Calculations on PuTcF7 (P21, no. 4) with DFT (r2SCAN) yield an electron effective mass of 5.10 m_e.
Calculations on HgNpCl3 (P-1) with r²SCAN+rVV10 yield an electron density of states mass of 10 m_e, an effective density of conduction states at 300 K of 8.5e+20 per cm³, a distance to the next conduction band of its spin of 0.02 eV, a hole mass of 30 m_e, a hole density of states mass of 11 m_e and an effective density of valence states at 300 K of 9e+20 per cm³.